First-principles data

| Crystal | Symmetry | Method | Remark | Result |
|---|---|---|---|---|
| GdSn3 | Pm-3m | DFT (r2SCAN) | - | cell volume (4 atoms) 104.1 Å³ |
| L12 NbZn3 | Pm-3m | hybrid DFT (HSE06) | - | unit cell volume (Z = 1) 60.54 Å³; volume per atom 15.14 Å³ |
| K2Cd3Ga3 | R3m | DFT (PBEsol) | - | unit cell volume (hexagonal axes, 24 atoms) 564.0 Å³ |
| InSnF3 | R3c | optB86b-vdW | - | volume of the conventional unit cell (hexagonal axes, Z = 6) 587.4 Å³ |
| RuNiSi2 | Pmn21 | DFT (r2SCAN) | - | cell volume 101.9 Å³; number of atoms in the cell 8 |
| MgCd5S2Se4 | Cm | PET-OMAD-S (machine-learned potential) | - | cell volume (Z = 2) 637.8 Å³ |
| Ga2AlAsSb2 | Imm2 | PET-MAD-S 1.6 (machine-learned potential) | - | unit cell volume 322.5 Å³; number of atoms in the cell 12 |
| Sc6Sn2N | P-3m1 | DFT (r2SCAN) | - | unit-cell volume (Z = 1) 181.4 Å³; volume per atom 20.16 Å³ |
| K2Cd2STeSe | Cm | SevenNet-l3i5 (machine-learned potential) | - | volume of the conventional unit cell 465.0 Å³; number of formula units Z 2 |
| TaMoSn | P4/nmm | DFT (r2SCAN) | - | cell volume 112.2 Å³; number of formula units Z 2 |
| YLu3Co4C4 | I-42m | hybrid DFT (HSE06) | doubtful | unit cell volume (24 atoms) 361.8 Å³ |
| Mn7Ni | Pmmm | DFT (PBEsol) | doubtful | unit-cell volume 84.33 Å³; number of atoms in the cell 8 |
| AlMoO3 | R32 | r²SCAN+U | - | unit cell volume (hexagonal axes, Z = 6) 309.9 Å³ |
| TiNi4Ga3 | R-3m | DFT (r2SCAN) | - | unit-cell volume (hexagonal axes, 24 atoms) 293.0 Å³ |
| WPtNi2Al4 | R3m | DFT (PBEsol) | - | conventional cell volume (hexagonal axes, 24 atoms) 317.8 Å³ |
| Sr4CoTaO8 | Cmmm | DFT (r2SCAN) | - | unit cell volume (28 atoms) 375.5 Å³ |
| RbTi2Cl6 | C2/m | r²SCAN+U+rVV10 | - | unit cell volume (18 atoms) 515.9 Å³ |
| Hf2NbN3 | P-3m1 | PET-OMat-S (machine-learned potential) | - | unit cell volume (6 atoms) 68.81 Å³ |
| ZrSeS | P3m1 | r²SCAN+D3(BJ) | - | volume of the unit cell 146.3 Å³; number of formula units Z 2 |
| TaVP | Pnma | DFT (PBEsol) | - | unit cell volume 163.0 Å³; number of formula units Z 4; volume per atom 13.58 Å³ |
| AgZnCdAlS4 | I-4 | DFT (LDA) | - | cell volume V (Z = 2) 328.6 Å³; volume per atom 20.54 Å³ |
| Li3AuSe2 | R-3c | MACE-MPA-0 (machine-learned potential) | - | volume of the conventional unit cell (hexagonal axes) 733.4 Å³; number of formula units Z 6 |
| Co2InGe2 | P-3m1 | vdW-DF-C09 | - | unit-cell volume 76.53 Å³; number of formula units Z 1 |
| Pd2PtAs | I-4 | hybrid DFT (HSE06) | - | volume of the unit cell 489.0 Å³; number of atoms in the cell 32; volume per atom 15.28 Å³ |
| PdNi2ZnCd2 | I4mm | AM05 | - | unit cell volume 335.1 Å³; number of atoms in the cell 24 |
| Zr2TiC3 | P-3m1 | DFT (r2SCAN) | - | cell volume V 72.66 Å³; number of formula units Z 1 |
| La6ZnGa5 | Immm | DFT (PBEsol) | - | unit-cell volume 612.5 Å³; number of formula units Z 2; volume per atom 25.52 Å³ |
| zincblende BP | F-43m | DFT (PBEsol) | - | cell volume V (Z = 4) 92.42 Å³; volume per atom 11.55 Å³ |
| Mg2ScPd3 | P4/mmm | hybrid DFT (HSE06) | - | unit-cell volume (Z = 1) 99.69 Å³ |
| Sc2Zr3N4 | P-3m1 | DFT (r2SCAN) | - | unit cell volume (9 atoms) 118.2 Å³; volume per atom 13.13 Å³ |
| PtPdGeSi | Pm | PET-OMat-S (machine-learned potential) | - | cell volume 127.8 Å³; number of atoms in the cell 8; volume per atom 15.97 Å³ |
| NaNO2 | Amm2 | vdW-DF3-opt2 | - | cell volume 104.4 Å³; number of formula units Z 2 |